DFT results

Task: estimate the rigid-ion Morse (force field) result for GeO2 (space group Fddd).
Answer: cell volume V (Z = 16) 820.7 Å³

Task: estimate the HISS+SOC result for Hf2IrAg (space group P4/mmm).
Answer: conventional cell volume (Z = 1) 73.20 Å³ and volume per atom 18.30 Å³